First-principles data

crystal	space group	method	result
Li4RhNbO6	C2	HSE06	calculated direct band gap 4.04 eV; calculated band gap including spin-orbit coupling 3.84 eV
C20H15ClN2O	P-1, no. 2	r2SCAN+rVV10	splitting of the top two valence bands 0.20 eV